Computed values

When Na4ThSe4 (C2/m) is calculated with r2SCAN+rVV10 shifted to the HSE06 gap, the static refractive index n(0) is 2.12, the high-frequency dielectric constant is 4.51, the index of refraction at 589 nm is 2.26, the zero-frequency electronic birefringence Δn(0) is 0.093, the Δn at 589 nm is 0.112 and the Abbe number Vd is 10.
We ran r2SCAN+rVV10 on InAgGeS4 (I-4) (calculated at 600 K) and found that its phononic part of the thermal conductivity for heat flow along the crystallographic a axis is 0.86 W m⁻¹ K⁻¹, its b-axis lattice thermal conductivity is 0.86 W m⁻¹ K⁻¹ and its lattice thermal conductivity along [001] is 0.93 W m⁻¹ K⁻¹.
We ran r2SCAN+rVV10 on C15H15BrO3 (P21) and found that its C 2p orbital occupancy per atom is 2.8, its occupied C 2p band center relative to the valence band maximum is -5.50 eV, its H 1s orbital occupancy per atom is 0.7, its occupied H 1s band center relative to the valence band maximum is -5.89 eV, its O 2p orbital occupancy per atom is 4.4 and its occupied O 2p band center relative to the valence band maximum is -5.18 eV.
When a hexagonal VP(10-10)/cubic RhSi(110) junction is calculated with r2SCAN+rVV10, the work of separation W_sep is 2.36 J/m², the shortest film–substrate distance is 2.25 angstrom and the contact potential difference is -0.16 eV.